Simulation summary

formula, space group, system, functional, result
C12H10N2Te2, P1, at 1.5 GPa, HSE06+D3(BJ), theoretical smallest direct gap 2.378 eV
TaInO4, "Pnc2, #30", at T = 600 K, r2SCAN, median free path (heat carriers) 23 nm; median speed (heat carriers) 2.7 km/s; median lifetime (heat carriers) 7.2 ps
Mg5ZnO6, P-6m2, -, PBEsol, lowest optical phonon at the zone centre (negative if imaginary) 117.5 cm⁻¹; mean lattice thermal conductivity at 300 K 28.30 W/(m K); lattice thermal conductivity across the c axis at 300 K 27.27 W/(m K); lattice thermal conductivity along the c axis at 300 K 30.35 W/(m K); mean lattice thermal conductivity at 300 K with a single isotope of each element 29.46 W/(m K)
ordered CaAu2Sn0.5Ge1.5, "P-4m2, #115", -, r2SCAN, field gradient Vzz (Ca) 0.82 ×10²¹ V/m²; field gradient's asymmetry (Ca) 0.15; quadrupole coupling size (Ca) 0.813 MHz; highest NQR line (Ca) 0.174 MHz; field gradient Vzz (Sn) -10.3 ×10²¹ V/m²; field gradient's asymmetry (Sn) 0.00
GaCuIrMn, "F-43m, #216", -, r2SCAN, "sizes of spin moments (with spin-orbit coupling, Mn) 3.70 μB"
Ni4Zr2HfGe4, "Immm, #71", uniaxially strained by +0.5% along [100], HSE06, volume 14.9 Å³ per atom
WC-type NbN, -, +3.6% [11-20]/[0001] shear strain, r2SCAN, lowest optical phonon at the zone centre (negative if imaginary) 481.8 cm⁻¹
BaRu2SiP, I4mm, -3% uniaxial strain along [001], r2SCAN+SOC, volume 19.8 Å³ per atom
Au3Zr2Mg, "P4/mmm, #123", -, r2SCAN, quadrupole coupling size (Zr) 7.83 MHz; highest NQR line (Zr) 2.35 MHz
ordered Mg0.5Zn0.5Se, "I-42d, #122", at T = 300 K, r2SCAN+rVV10, median free path (heat carriers) 160 nm; median speed (heat carriers) 2.3 km/s; median lifetime (heat carriers) 57 ps
Sn3PdSr3, "C2/m, #12", -, r2SCAN, "electrons per atom (filled shells, Pd 4d) 9.5; band centre from the Fermi level (filled shells, Pd 4d) -2.78 eV; electrons per atom (filled shells, Sn 5s) 1.6; band centre from the Fermi level (filled shells, Sn 5s) -7.14 eV; electrons per atom (filled shells, Sn 5p) 3.5; band centre from the Fermi level (filled shells, Sn 5p) -1.82 eV"
α-Ti3Au, Pm-3m, -, MACE-MPA-0 (machine-learned potential), lowest optical phonon at the zone centre (negative if imaginary) 98.82 cm⁻¹
ZnO(10-10) [P63mc]/KCuO2(110) [Cmcm], -, -, r2SCAN+rVV10, work of separation 0.908 J/m²; shortest distance across 2.12 Å; interface dipole 3.28 eV
Al6Cu3Ni2Co, "Pm, #6", ε_biax = +3% in the (001) plane, PET-OMat-S (machine-learned potential), volume 12.9 Å³ per atom
Ag2Si, "Fm-3m, #225", -, r2SCAN, net moment 0.00 μB per atom
Bi2YO4At, "P4/mmm, #123", -, r2SCAN, theoretical band gap 0.91 eV
CrGeSe3, "R-3, #148", -, r2SCAN+rVV10, net moment 0.60 μB per atom
HNiOCl, "Cm, #8", ferromagnetic alignment, PBEsol, largest spin moment on one atom 1.502 μB
In2SrBa2AsP3, "Cm, #8", -, r2SCAN, energy of formation -1.01 eV per atom
InTlKBr3, "Imm2, #44", -, r2SCAN, density 4.514 g/cm³; mean distance to the nearest neighbour 3.299 Å; mean distance from Tl to its 6 nearest neighbours 3.342 Å; mean distance from In to its 6 nearest neighbours 3.329 Å
AlAu2Y, "Fm-3m, #225", -, r2SCAN, volume 19.6 Å³ per atom
Pt3Co8, "C2/m, #12", -, PBEsol, volume 11.8 Å³ per atom
Gd3Mg3TlIn2, P-62m, -, r2SCAN, quadrupole coupling size (Mg) 1.78 MHz; highest NQR line (Mg) 0.480 MHz; field gradient Vzz (Tl) -7.01 ×10²¹ V/m²; field gradient's asymmetry (Tl) 0.18; field gradient Vzz (In) -8.61 ×10²¹ V/m²; field gradient's asymmetry (In) 0.02
GeTeSe, P-4, -, r2SCAN+rVV10, shear modulus 13 GPa; Young's modulus 33 GPa